First-principles data

r2SCAN with HSE06 band edges gives interstitial Zr in Ca2ZrO4 (Pbam) (remark: further charges may be stable) a (2+/1+) CTL above the VBM of 4.28 eV and a (2+/1+) CTL below the CBM of 1.19 eV.

HSE06 gives Sr2Pd (I4/mmm) a mean density of states in a window of roughly ±0.2 eV centred on EF of 0.495 states/eV per atom, a mean Fermi velocity ⟨vF⟩ of 5.492 10⁵ m/s, an isotropic shear modulus μ (Hill approximation) of 11.69 GPa, a polycrystalline Young's modulus (Hill) of 29.81 GPa, an elastic stiffness constant C11 of 57.13 GPa and an elastic stiffness constant C12 of 6.80 GPa.

r2SCAN+rVV10 predicts that PdCrSe4 (C2/m) has a calculated single-layer band gap of 0.00 eV.

PBEsol gives Va(Ti)[0] in Ti₃Hf₃Ge₂Si (P31m, trigonal) (27-atom supercell, elemental reference states) a formation energy E_f of 3.24 eV.

r2SCAN predicts that the ScSr₂F₇ (102̄) surface (P2₁/c, monoclinic) has an E_surf of 0.59 J/m2.

WC gives Pd2GaSi (P4/mmm) (remark: doubtful: it includes the strain energy of another functional's geometry) a formation enthalpy of -0.48 eV per atom.

r2SCAN+rVV10 predicts that C₁₀H₁₆O₄S₂ (P1̄, triclinic) has an upper limit of the phonon spectrum of 3133 cm-1, a highest LO phonon frequency at Γ of 3133 cm-1, an average phonon wavenumber of 1185 cm-1, a ΘD from the first moment of the phonon DOS of 2273 K, a largest gap in the vibrational density of states (VDOS) of 1266 cm-1 and an E_ZPE of 220.3 meV/atom.

r2SCAN+rVV10 predicts that AlInTe₂ (I4/mcm, tetragonal) has an average net Bader charge per In atom of 0.54 e, an average net Bader charge per Al atom of 1.97 e and an average net Bader charge per Te atom of -1.26 e.

r2SCAN+rVV10 with HSE06 band edges predicts that Va(Hg) in HgCu₂SiTe₃S (Cm, monoclinic) (under the most favorable growth conditions for the defect) has a formation energy in the 0 charge state with the Fermi level at the valence band maximum of 1.30 eV, a formation energy in the -1 charge state with the Fermi level at the valence band maximum of 1.32 eV and a formation energy in the -2 charge state with the Fermi level at the valence band maximum of 1.40 eV.

r2SCAN+rVV10 gives the MgTiO₃(101̄4)–Pd(111) interface an interlayer distance at the interface of 1.74 Å.

r2SCAN predicts that InZrRu₂ (Fm3̄m, cubic) has an average net Bader charge per Ru atom of -0.97 e, an average net Bader charge per Zr atom of 1.59 e and an average net Bader charge per In atom of 0.36 e.

r2SCAN gives Sr₄GeSi₃ (Pmm2, orthorhombic) a bare plasma frequency ωpl of 2.22 eV, a Fermi-surface rms average of vF of 4.44 ×10⁵ m/s, a ρλ of 46.8 ×10⁻¹⁶ Ω m², a ħω_p,min of 1.38 eV, a maximum Drude plasma frequency of 2.94 eV and a ρ × λ (best axis) of 29.0 ×10⁻¹⁶ Ω m².